DFT results

With DFT (r2SCAN), we obtain for Ca2Pd2Zn15 (space group R-3m) a unit cell volume (hexagonal axes, Z = 3) of 899.5 Å³ and a volume per atom of 15.78 Å³. With r2SCAN+U, we obtain for Cs2AgCrCl6 (space group P-3m1) a unit-cell volume of 294.3 Å³ and a number of formula units Z of 1. With PET-OMAD-S (machine-learned potential), we obtain for TiMoN (space group Pmn21) a conventional cell volume of 70.35 Å³ and a number of atoms in the cell of 6. With DFT (LDA), we obtain for MgPt6Sn (space group P4/mmm) a volume of the conventional unit cell of 122.1 Å³, a number of formula units Z of 1 and a volume per atom of 15.26 Å³.